* HfO2 (hafnium(IV) oxide) in Pca21, No. 29, O_i-Zr_Hf complex: PBE0 charge-state transition level (-2/0) referenced to the VBM 2.75 eV
* MgHf2O5 in Cmcm, Pm on Mg's site: DFT-HSE06 (remark: 4f levels left out) charge-state transition level (-1/+1) referenced to the VBM 5.71 eV, charge-state transition level (-1/+1) under the CBM 0.74 eV, charge-state transition level (-2/-1) referenced to the VBM 5.95 eV, charge-state transition level (-2/-1) under the CBM 0.50 eV, charge-state transition level (-3/-2) referenced to the VBM 6.30 eV, charge-state transition level (-3/-2) under the CBM 0.15 eV